According to r2SCAN+U, Be2AlVO6 (space group #2) has a volume of the conventional unit cell (Z = 2) of 168.6 Å³ and a volume per atom of 8.430 Å³.
At the r2SCAN level, Ti7NbN8 (space group #225) shows a volume of the conventional unit cell of 617.6 Å³ and a number of formula units Z of 4.
According to SevenNet-0+D3(BJ) (machine-learned potential), LiGaBr4 (space group #65) has a volume of the unit cell of 307.6 Å³ and a number of formula units Z of 2.
At the PET-OMAD-S (machine-learned potential) level, Pt2Ni3Al5 (space group C2/m) shows a cell volume V of 257.1 Å³ and a number of atoms in the cell of 20.
At the PBEsol level, MnRuFeAl (space group #216) (remark: not the ground state) shows a volume of the conventional unit cell of 192.2 Å³ and a number of atoms in the cell of 16.
According to r2SCAN, Co21Sn2B6 (space group Fm-3m) has a volume of the conventional unit cell of 1162 Å³, a number of formula units Z of 4 and a volume per atom of 10.02 Å³.
At the PBEsol level, Li2AgP (space group #63) shows a cell volume V (Z = 4) of 258.4 Å³.
According to PBEsol, SnSiGe2 (space group #122) has a conventional cell volume of 393.6 Å³ and a number of formula units Z of 4.
At the r2SCAN level, K2TlCuF6 (space group #225) shows a conventional cell volume of 647.2 Å³ and a number of atoms in the cell of 40.
At the Stillinger-Weber (force field) level, Cd3ZnS2Te2 (space group #6) shows a cell volume V (8 atoms) of 222.8 Å³ and a volume per atom of 27.85 Å³.
According to r2SCAN, Sc4Ir5Zn (space group #123) has a cell volume V (Z = 1) of 159.2 Å³.
According to r2SCAN, Co3Cu2Be2Al2 (space group I4mm) has a conventional cell volume of 186.3 Å³ and a number of formula units Z of 2.
According to PBEsol, Fe2GaSi (space group #187) has a unit cell volume (Z = 3) of 160.2 Å³.
At the PET-MAD-S 1.6 (machine-learned potential) level, BaPbTi2O6 (space group #123) shows a cell volume of 124.3 Å³, a number of formula units Z of 1 and a volume per atom of 12.43 Å³.
At the r2SCAN level, NbMo (space group #221) shows a conventional cell volume of 33.37 Å³, a number of atoms in the cell of 2 and a volume per atom of 16.69 Å³.
At the N12 level, LaIr2Zn2 (space group #139) shows a conventional cell volume (Z = 2) of 185.9 Å³ and a volume per atom of 18.59 Å³.
At the PBEsol level, MgYNO (space group Pmc21) shows a volume of the unit cell (Z = 2) of 113.6 Å³.
At the r2SCAN level, CaTeO3 (space group #14) shows a volume of the unit cell (Z = 4) of 307.6 Å³.
At the MACE-MPA-0 (machine-learned potential) level, rocksalt CrN (space group #225) (remark: not the ground state) shows a conventional cell volume of 69.22 Å³ and a number of formula units Z of 4.
At the HISS level, HfTiZr6Pd4 (space group #107) shows a cell volume of 467.8 Å³ and a number of formula units Z of 2.
At the MACE-MPA-0 (machine-learned potential) level, CrNi3 (space group Pmmm) shows a volume of the unit cell (Z = 1) of 44.46 Å³.
At the PBE+D3 level, α-SnO shows a volume of the unit cell of 74.24 Å³ and a number of atoms in the cell of 4.
At the r2SCAN level, Mg4Zn3CdS8 (space group #5) shows a volume of the unit cell of 695.7 Å³, a number of formula units Z of 2 and a volume per atom of 21.74 Å³.
At the PBEsol level, Hf2TiTaN (space group #123) shows a volume of the unit cell (5 atoms) of 80.35 Å³.
According to r2SCAN, CeP2O7 (space group #205) has a cell volume of 692.4 Å³, a number of formula units Z of 4 and a volume per atom of 17.31 Å³.
According to r2SCAN+rVV10, In2GeS (space group #122) has a unit cell volume of 438.4 Å³, a number of atoms in the cell of 16 and a volume per atom of 27.40 Å³.
According to PET-OMAD-S (machine-learned potential), Pd3Cu2 (space group #166) has a unit cell volume (hexagonal axes) of 201.2 Å³ and a number of atoms in the cell of 15.
According to PBEsol, KBiSn2O6 (space group #123) has a unit cell volume of 133.3 Å³ and a number of formula units Z of 1.
According to r2SCAN, WNi2Ir (space group #59) has a unit cell volume (Z = 2) of 101.3 Å³.
At the vdW-DF-cx level, Zn2Cd3Sn3O8 (space group #99) shows a conventional cell volume (Z = 1) of 244.8 Å³.
According to PBEsol, HfTa2VC3 (space group R3m) has a volume of the conventional unit cell (hexagonal axes, 21 atoms) of 249.9 Å³ and a volume per atom of 11.90 Å³.
At the HSE06 level, HfV2Al4 (space group #139) shows a cell volume V of 216.6 Å³ and a number of formula units Z of 2.